First-principles data

[DFT (PBEsol)] SrAu2GeO4 (space group I222), -1% uniaxial strain along [010]: calculated min. direct gap = 1.099 eV
[DD-RSH-CAM] GaAlN2 (gallium aluminum nitride) (space group P4/nmm, no. 129): calculated min. direct gap = 4.185 eV